{"formula": "NbRuFeIn", "sg": "F-43m", "xc": "LAK", "conventional cell volume (Z = 4) [Å³]": 253.4}